DFT results

tetragonal strontium zirconium trioxide, Sm at the Sr position, in the growth that favours it most
functional: r2SCAN with HSE06 band edges
remark: The perfect crystal gains by a distortion that a defect or a carrier set off in another calculation, so it is probably unstable at 0 K, and these numbers are for the undistorted form
formation energy ΔE_f with the Fermi level at the center of the bandgap: -1.66 eV

Cr2O13Ra2Ti4 (space group No. 12)
functional: r2SCAN+U
NN Ti–O separation: 1.77 Å
NN Cr–O separation: 1.95 Å
NN Ra–O separation: 2.74 Å

HfPRh (space group No. 62)
functional: DFT (PBEsol)
mean density of states in a window of roughly ±0.4 eV centred on E_F: 0.225 states/eV per atom

As2CeCrO8 (space group No. 147)
functional: r2SCAN+U shifted to the HSE06 gap
refractive index in the long-wavelength limit: 1.82
high-frequency dielectric constant: 3.33
index of refraction at 589 nm: 1.85
Δn (long-wavelength limit): 0.007
Δn at 589 nm: 0.006
constringence: 56

Al2Ba3S6(010) surface (space group No. 15), Ba-terminated, with 2 S beneath, from the bulk band edges
functional: r2SCAN+rVV10
conduction band minimum below the vacuum level: 0.63 eV

interstitial Cl at the TiC(111)/4H-SiC(0001) interface, 3.05×10¹⁴ per cm²
functional: r2SCAN meta-GGA
remark: the cell has a built-in field; a lone dopant may differ; an idealized interface; this method failed its lab check on Si and Ge
Schottky barrier height for electrons: 0.81 eV
p-type SBH: 1.79 eV

H5I2P (space group No. 8)
functional: r2SCAN+rVV10
E_hull: 48 meV per atom
cohesive energy per atom: 2.33 eV atom⁻¹
D_calc: 2.78 g/cm³
formation energy with SOC: -0.059 eV atom⁻¹

Ni20P13Y6 (space group No. 174)
functional: r2SCAN meta-GGA
elastic shear modulus: 81.5 GPa
elastic modulus: 211 GPa
negative ratio of transverse to axial strain: 0.29
D_calc: 6.83 g/cm³
modulus of hydrostatic compression: 170 GPa
A^U: 0.02

Co3FeMo2 (space group No. 194)
functional: r2SCAN meta-GGA
remark: metallic, and in good metals electrons carry most of the heat
Pugh's ratio B/G: 2.28
longitudinal sound velocity v_L: 6.11 km/s
S-wave velocity V_S: 3.21 km/s
Debye sound velocity v_D: 3.59 km/s
θ_Debye: 462 K
minimum lattice thermal conductivity: 1.3 W/(m·K)

double perovskite CoFeLa2O6(10-11) surface (space group No. 148), terminated by half a plane of LaO, with O and Fe beneath, from the bulk band edges
functional: r2SCAN+U
conduction band minimum below the vacuum level: 3.02 eV

BeGa2N4Si (space group No. 82)
functional: HSE06 hybrid DFT
calculated smallest direct gap: 4.70 eV
bandgap calculated with spin–orbit coupling (SOC): 4.69 eV

Sr4Sn4O11 (space group P1)
functional: r2SCAN meta-GGA
E_hull: 76 meV per atom
cohesive energy per atom: 5.08 eV atom⁻¹
D_calc: 6.18 g/cm³
formation energy with SOC: -2.365 eV atom⁻¹

Pd3RhSb4Sr2 (space group No. 115)
functional: r2SCAN meta-GGA
density of states at the Fermi level with spin-orbit coupling: 0.51 per eV per atom

CoCuZr(013) surface (space group No. 74)
functional: r2SCAN meta-GGA
E_vac − E_F: 3.97 eV

CaSe3Sr2 (space group No. 63), +3.38% shear strain between [001] and [010]
functional: HSE06 hybrid DFT
calculated lowest direct bandgap: 2.746 eV
direction-averaged hole mass m_h (harmonic mean): 0.387 m_0
strain energy: 2.305 meV per atom
shear component of the stress tensor: 0.739 GPa

Cl6FrOs (space group No. 15)
functional: r2SCAN+rVV10
hole effective mass along a: 3.5 m_0
b-axis hole mass m_h,b: 5.3 m_0
out-of-plane hole effective mass (⊥ ab): 39 m_0

cubic perovskite potassium trifluoronickelate, +1.5% biaxial strain in the (001) plane
functional: HSE06 hybrid DFT
calculated bandgap energy: 6.19 eV
measured: unstrained KNiF3 (cubic perovskite, Pm-3m): band gap 6.2 eV (approximate value)

AlBMg2O5 (space group No. 55), at 600 K
functional: r2SCAN meta-GGA
median v_g of heat-carrying phonons along the direction of lowest κ: 3.9 km/s
median phonon lifetime (heat-carrying modes, minimum-κ direction): 2.5 ps

BCeN2 (space group No. 167)
functional: r2SCAN meta-GGA
bulk modulus: 145 GPa

ordered Cs0.8K0.2Au (space group No. 123)
functional: HSE06 hybrid DFT
calculated bandgap energy: 0.56 eV

Fe6Ga6Sc (space group No. 71)
functional: r2SCAN meta-GGA
density of states at the Fermi level: 0.40 per eV per atom

gamma-PdCl2 (space group P21/c), at 300 K
functional: r2SCAN+rVV10
median phonon MFP for thermal transport: 18 nm
median heat-carrier speed: 1.9 km/s
median relaxation time τ of the heat carriers: 7.6 ps

AlCu3Zn2 (space group No. 65)
functional: r2SCAN meta-GGA
absorptive part of the interband relative permittivity at 3 eV: 16
absorptive part of the interband relative permittivity at 5 eV: 5.2

gamma-copper monobromide (space group No. 216)
functional: GW (G0W0 from HSE06)
calculated lowest direct bandgap: 2.313 eV
measured: band gap 3.1 eV (zincblende, low-temperature data where available)